According to r2SCAN+rVV10, C₇H₁₃NO₂S₂ (No. 4) has a shortest H–O bond length of 1.04 Å, a shortest C–H bond length of 1.08 Å, a shortest C–O bond length of 1.22 Å, a shortest C–N bond length of 1.46 Å and a shortest C–S bond length of 1.80 Å.
At the r2SCAN+rVV10 level, As2 Ce1 O6 Tl2 (No. 12) shows a shortest As–O bond length of 1.76 Å, a shortest Ce–O bond length of 2.26 Å and a shortest Tl–O bond length of 2.67 Å.